Simulation summary

| Compound | Space group | Method | Remark | Result |
|---|---|---|---|---|
| FeSeF7 | C2/c, no. 15 | r2SCAN+U+rVV10 | - | total magnetic moment 0.00 μB/formula unit |
| Sr10As2Se7 | P-1, no. 2 | DFT (r2SCAN) | - | net magnetic moment 0.00 μB per formula unit |
| V4SeTe7 | P3m1, no. 156 | rSCAN | another spin order may be lower | total spin moment 4.00 μB/formula unit |
| Sr3Li2Fe2O5Se2 | I4/mmm, no. 139 | PBEsol+U | another spin order may be lower | magnetic moment 9.99 μB/formula unit |
| AgNO2 | Imm2, no. 44 | r2SCAN+rVV10 | - | magnetic moment 0.00 μB per formula unit |
| Mn2Ta2CSi2 | I4/mmm | DFT-PBEsol | another spin order may be lower | magnetic moment 1.33 μB per formula unit |
| Fe6PtNi2 | C2/m, no. 12 | hybrid DFT (HSE06) | - | total magnetic moment 19.73 μB/formula unit |
| TaRe2P2 | P63/mmc | DFT-PBE | - | total magnetic moment per formula unit 0.00 μB |
| NaBe4P3 | R-3m | hybrid DFT (HSE06) | - | magnetic moment per formula unit 0.00 μB |
| Li2PbGeS4 | I-42m, no. 121 | DFT-PBE | - | magnetic moment 0.00 μB/formula unit |
| ordoñezite (ZnSb2O6) | - | DFT (r2SCAN) | - | total magnetic moment 0.00 μB/formula unit |
| Mn2VO5 | C2/c, no. 15 | PBE+U | other calculations of this phase find no net moment | total spin moment 9.00 μB per formula unit |